First-principles data

At the r2SCAN level, Hf4InSn (space group P4/mcc) shows a cell volume of 266.2 Å³ and a number of atoms in the cell of 12.

At the r2SCAN level, PdAg₄Au₇ (space group P3̄m1, no. 164) shows a cell volume V (24 atoms) of 412.3 Å³.

At the r2SCAN level, Ba2MgSeO6 (space group Fm-3m) shows a unit cell volume (40 atoms) of 504.8 Å³.

At the r2SCAN+rVV10 level, CsTa₂₅Te₆Se₄ (space group P4, no. 75) shows a volume of the unit cell (Z = 1) of 848.2 Å³ and a volume per atom of 23.56 Å³.